Calculated properties

Within DFT-r2SCAN, Ga1 Pt1 Zn1 (space group No. 129) is found to have a volumetric mass density of 10.58 g cm⁻³, an E_coh per atom of 3.86 eV per atom and a Fermi-level density of states of 0.373 per eV per atom.

Within DFT-r2SCAN, Cd2 K1 (space group No. 74) is found to have an atomic volume of 31.2 Å3/atom.

AlB2-type hafnium diboride (space group No. 191) (under 10 GPa) was studied in DFT-r2SCAN, where its density of electronic states g(E) within roughly 0.2 eV on either side of the Fermi level equals 0.094 states/eV per atom.

Within DFT-PBE, Al1 B2 Ir2 (space group No. 139) is found to have a volumetric mass density of 12.54 g cm⁻³, a ΔE vs. competing phases of 36 meV/atom, an E_coh per atom of 6.54 eV per atom and a Fermi-level density of states of 0.42 per eV per atom.

chalcopyrite MgSnAs2 (space group I-42d) was studied in DFT-PBE, where its volumetric mass density equals 4.26 g cm⁻³, its ΔE vs. competing phases equals -13 meV/atom and its E_coh per atom equals 2.97 eV per atom.

Li2BeCl4 (space group I-4) was studied in DFT-PBE, where its formation energy equals -1.69 eV per atom. Experimentally, Li2BeCl4 (phase not stated) has a formation enthalpy of -1320 kJ/mol (298 K).

Within GW (G0W0@r2SCAN), Al1 O3 Rh1 (space group No. 160) is found to have a theoretical bandgap energy of 3.55 eV.

Within DFT-PBEsol, hafnium indium carbide MAX phase is found to have a density of electronic states g(E) within roughly 0.2 eV on either side of the Fermi level of 0.242 states/eV per atom.

K1 S4 Ta2 (space group No. 6) was studied in r2SCAN+rVV10, where its volumetric mass density equals 5.55 g cm⁻³, its E_coh per atom equals 5.57 eV per atom and its Fermi-level density of states equals 0.287 per eV per atom.

Within DFT-HSE06, Na2ThN2 (space group P-3m1) is found to have a theoretical min. direct gap of 3.17 eV.

Gd1 H4 Mo2 Nb3 (space group No. 123) was studied in DFT-r2SCAN, where its volumetric mass density equals 8.43 g cm⁻³, its E_coh per atom equals 4.69 eV per atom and its Fermi-level density of states equals 0.30 per eV per atom.

Within DFT-r2SCAN, S5 Sc4 Tb1 (space group No. 194) is found to have an atomic volume of 18.6 Å3/atom.

Within DFT-r2SCAN, spinel copper cobalt sulfide is found to have a volumetric mass density of 4.91 g cm⁻³, a ΔE vs. competing phases of -41 meV/atom, an E_coh per atom of 4.11 eV per atom and a Fermi-level density of states of 0.58 per eV per atom. As measured, CuCo2S4 (Fd-3m) has a density of 4.83 g/cm³ (carrollite).

B2 O3 Sn2 Te2 (space group No. 143) was studied in r2SCAN+rVV10, where its formation energy equals -1.47 eV per atom.

Within r2SCAN+rVV10, Hg1 Na2 S4 Sn1 (space group No. 82) is found to have a net magnetic moment μ of 0.00 Bohr magnetons per atom.

Pt1 Si1 Ti1 (space group No. 216) was studied in optB88-vdW, where its lowest q = 0 optical phonon frequency ν_opt (minus sign if imaginary) equals 246.7 cm-1.